| Crystal | Space group | System | Method | Remark | Result | expt. |
|---|---|---|---|---|---|---|
| AlB2-type B2Sc | - | (10-10) plane strained biaxially by +0.8% | DFT-PBEsol | - | DOS near EF (about ±0.2 eV) 0.311 states/eV per atom; mean magnitude of the group velocity on the Fermi surface 6.029 10⁵ m/s; Drude plasma energy ħω_p averaged over directions 5.630 eV; ⟨ρλ⟩ (orientational average) 9.735 10⁻¹⁶ Ω m²; energy relative to the unstrained structure 1.974 meV/atom; half-trace of the in-plane stress tensor (compression negative) 3.945 GPa | - |
| Ca2PbSe4Sn | Cmmm, orthorhombic | - | r2SCAN+rVV10 | - | static relative permittivity 86.0 | - |
| PTh | Fm-3m, cubic | - | PBEsol with the coupling to phonons | - | Sommerfeld constant γ 4.34 mJ/(mol K²) | - |
| Co3Ge5Y2 | Ibam, orthorhombic | - | DFT-r2SCAN | - | mass density 7.40 g/cm3; decomposition energy ΔEd (compound minus competing phases) -6 meV/atom; cohesive energy Ec 4.71 eV atom⁻¹; N(EF) 0.47 per eV per atom | - |
| OTi | P63/mmc, hexagonal | - | WC | - | DOS near EF (about ±0.2 eV) 0.418 states/eV per atom; mean magnitude of the group velocity on the Fermi surface 3.527 10⁵ m/s | - |
| CdCl2Cs2I2 | I4/mmm, tetragonal | - | DFT-r2SCAN | - | mass density 4.22 g/cm3; decomposition energy ΔEd (compound minus competing phases) -8 meV/atom; cohesive energy Ec 2.75 eV atom⁻¹ | - |
| zinc-blende CSi | - | [110] axis strained uniaxially by +2% | rSCAN | - | theoretical direct gap Eg,dir 4.893 eV | unstrained CSi (cubic, F-43m): smallest direct gap = 6.0 eV (300 K) |
| cubic H2Ho | - | - | DFT-r2SCAN | 4f levels left out | theoretical electronic band gap 0.00 eV | - |
| Li2S3Si | Cmc21, orthorhombic | - | DFT-HSE06 | - | theoretical electronic band gap 4.13 eV | - |
| La2GeBr2 | R-3m | - | rev-vdW-DF2 | - | magnetic moment per atom 0.00 Bohr magnetons per atom | - |
| GaGdLi | P-62m, hexagonal | - | DFT-r2SCAN | - | B0 49 GPa | - |
| NbPdRbS3 | Cmcm, orthorhombic | - | DFT-r2SCAN | - | heat of formation -1.03 eV atom⁻¹ | - |
| antifluorite Na2Te | - | - | HSE06@PBE | - | theoretical direct gap Eg,dir 2.822 eV | - |
| rutile MgF2 | P42/mnm | at 4 GPa | DFT-PBEsol | - | minimum optical phonon frequency ω_min at the Γ point (imaginary modes negative) 61.89 cm^-1; isotropic average of the lattice thermal conductivity tensor at 300 K 21.37 W/m·K; lattice contribution to the thermal conductivity normal to the c axis at 300 K 17.84 W/m·K; lattice thermal conductivity κL along c at 300 K 28.43 W/m·K; κl,avg (300 K, no isotope scattering) 21.65 W/m·K | MgF2 (P42/mnm) at ambient pressure: thermal conductivity = 0.151 W/(cm K) (293 K), thermal conductivity = 21 W/(m K) (single crystal, in the basal plane), thermal conductivity = 0.21 W/(cm K) (single crystal, along c, at 273 or 293 K) |
| LaNiP | P63/mmc, hexagonal | element: Ni | DFT-r2SCAN | - | average screening contribution to the Ni 2p3/2 shift -0.03 eV | - |
| Ag2InGaS4 | I-4 | temperature: 300 | Boltzmann equation in PET-MAD, on a structure that the potential relaxed and DFT didn't | - | relative weight of the Wigner coherence term in κ_lat at 300 K (BTE with an ML interatomic potential) 16 %; Γ_4ph/Γ_total of heat-carrying modes (300 K, BTE, ML potential) 33 %; thermal-conductivity-weighted median phonon mean free path at 300 K from the BTE with a machine-learning interatomic potential 11.3 nm | - |
| L10 CdPt | - | - | DFT-PBEsol | - | DOS near EF (about ±0.2 eV) 0.272 states/eV per atom; mean magnitude of the group velocity on the Fermi surface 10.55 10⁵ m/s; G_VRH 57.28 GPa; E_Hill 154.5 GPa; C11 252.6 GPa; C12 102.6 GPa | - |
| CuO3Ti3 | Pm-3m, cubic | - | PBEsol, harmonic | - | lowest zone-centre optic phonon wavenumber calculated with PBEsol (negative when imaginary) -90 cm^-1; PBEsol wavenumber of the highest mode at q = 0 with no LO-TO correction 459 cm^-1; PBEsol-calculated frequency of the lowest-lying cell-doubling phonon (negative for an unstable mode) -86 cm^-1; most negative phonon frequency (PBEsol, 0 if no imaginary modes) -90 cm^-1; maximum phonon frequency (PBEsol) 483 cm^-1 | - |
| SrMg3O4 | Pm-3m | - | rigid-ion Morse (force field) | - | cell volume per atom 12.0 A^3/atom | - |
| GaRh | P63/mmc, hexagonal | - | DFT-r2SCAN | - | theoretical electronic band gap 0.00 eV | - |
| Ba8Ti3SiS16 | Pm | - | r2SCAN with independent particles and HSE06's gap | - | high-frequency dielectric constant ε∞ in the independent-particle approximation 4.91; V-number 13.7; difference in optical absorption threshold between polarizations 0.30 eV; α at λ = 589 nm 0.00 per μm | - |
| CdLu2O4 | Fd-3m, cubic | - | DFT-HSE06 | - | theoretical Eg (direct) 3.81 eV; mass density 8.47 g/cm3 | - |
| GaP | - | - | DFT-PBEsol | - | theoretical electronic band gap 1.45 eV | band gap = 2.24 eV (sphalerite, 298 K) |
| Ba3SrB8O16 | P2 | - | r2SCAN+rVV10 | - | theoretical Eg (direct) 5.38 eV | - |